r2SCAN+rVV10 predicts that monoclinic K3MnPu2Se6 [C2/m, No. 12] has a spin polarisation of the current of 100 %. r²SCAN gives orthorhombic Eu2Ta2O7 [Cmcm, No. 63] a spin polarisation of the current of -48 %. r²SCAN predicts that orthorhombic SrCuCrSe3 [Cmcm, No. 63] has a spin polarisation of the current of 88 %. r²SCAN gives Ba3EuRu2O9 [P63/mmc] a spin polarisation of the current of 17 %.